With r2SCAN, we obtain for Ba₂AgAuZn intermetallic (P2₁/m, No. 11) a ρ × λ (worst axis) of 49.7 ×10⁻¹⁶ Ω m².
With r2SCAN, we obtain for MoIr₃ intermetallic (Pmmn, No. 59) a ρ × λ (worst axis) of 11.5 ×10⁻¹⁶ Ω m².
With r2SCAN, we obtain for Mn4Pt15Ga (P4/mmm) a ρ × λ (worst axis) of 12.4 ×10⁻¹⁶ Ω m² and a degree of transport spin polarisation of 20 %.
With r2SCAN, we obtain for barium lanthanum copper oxide (Ba₂LaCu₄O₈) (Cmmm, No. 65) a ρ × λ (worst axis) of 925 ×10⁻¹⁶ Ω m².
Calculations on magnesium ruthenium germanide (MgRuGe) (I4mm, No. 107) with r2SCAN yield a ρ × λ (worst axis) of 99.7 ×10⁻¹⁶ Ω m².
With r2SCAN, we obtain for palladium gallium germanide (Pd₆GaGe) (I4̄2m, No. 121) a ρ × λ (worst axis) of 26.5 ×10⁻¹⁶ Ω m².
Calculations on SrRhBi intermetallic (P2₁/c, No. 14) with r²SCAN+rVV10 yield a ρ × λ (worst axis) of 95.7 ×10⁻¹⁶ Ω m².
With r2SCAN, we obtain for Y₂PdIn intermetallic (P4/mmm, No. 123) a ρ × λ (worst axis) of 19.5 ×10⁻¹⁶ Ω m².
Calculations on YCu4Au8 (I4/mmm) with r2SCAN yield a ρ × λ (worst axis) of 17.9 ×10⁻¹⁶ Ω m².
Calculations on Sr2NiIr3Si4 (P-4m2) with r2SCAN yield a ρ × λ (worst axis) of 47.3 ×10⁻¹⁶ Ω m² and a degree of transport spin polarisation of 6 %.
With r2SCAN, we obtain for ZrRh₄Zn₃ intermetallic (R3̄m, No. 166) a ρ × λ (worst axis) of 14.3 ×10⁻¹⁶ Ω m².
With r2SCAN, we obtain for Y₃Cu₂Sn₄ intermetallic (C2/m, No. 12) a ρ × λ (worst axis) of 34.8 ×10⁻¹⁶ Ω m².
With r2SCAN, we obtain for V5MnRu4 (P4/mmm) a ρ × λ (worst axis) of 15.1 ×10⁻¹⁶ Ω m² and a degree of transport spin polarisation of 32 %.
With r2SCAN, we obtain for Cu₁₃Ga₂ intermetallic (P1̄, No. 2) a ρ × λ (worst axis) of 9.56 ×10⁻¹⁶ Ω m².
Calculations on V₄ReRu intermetallic (P4/mmm, No. 123) with r2SCAN yield a ρ × λ (worst axis) of 12.3 ×10⁻¹⁶ Ω m².
With r2SCAN, we obtain for YCo₃Ni₂ intermetallic (P6/mmm, No. 191) a ρ × λ (worst axis) of 11.6 ×10⁻¹⁶ Ω m² and a degree of transport spin polarisation of 41 %.
Calculations on Ba₃Sr₃Ca intermetallic (P6₃/m, No. 176) with r2SCAN yield a ρ × λ (worst axis) of 328 ×10⁻¹⁶ Ω m² and a degree of transport spin polarisation of 78 %.
With r2SCAN, we obtain for ZrVSn intermetallic (P4/nmm, No. 129) a ρ × λ (worst axis) of 51.1 ×10⁻¹⁶ Ω m².
With r2SCAN, we obtain for Nb₂VW₂Mo₄ intermetallic (C2/m, No. 12) a ρ × λ (worst axis) of 8.88 ×10⁻¹⁶ Ω m².
With r2SCAN, we obtain for La₄FeAu intermetallic (C2/c, No. 15) a ρ × λ (worst axis) of 38.6 ×10⁻¹⁶ Ω m² and a degree of transport spin polarisation of 14 %.
With r2SCAN, we obtain for gold gallium antimonide (Au₅Ga₂Sb₂) (P1̄, No. 2) a ρ × λ (worst axis) of 17.2 ×10⁻¹⁶ Ω m².
Calculations on SrCaMg2Au4 (R-3m) with r2SCAN yield a ρ × λ (worst axis) of 25.7 ×10⁻¹⁶ Ω m².
Calculations on NbCoNi intermetallic (Cmcm, No. 63) with r2SCAN yield a ρ × λ (worst axis) of 28.9 ×10⁻¹⁶ Ω m².
Calculations on As₃Cu₄GeSr₂ (P4̄m2, No. 115) with r2SCAN yield a ρ × λ (worst axis) of 43.1 ×10⁻¹⁶ Ω m².